crystal  space group  functional  result
AgBi  Pmma  r2SCAN+rVV10  unit cell volume (Z = 4) 194.8 Å³
Ag3BaO6Sr2  C2/m  r2SCAN  unit cell volume 371.6 Å³; number of atoms in the cell 24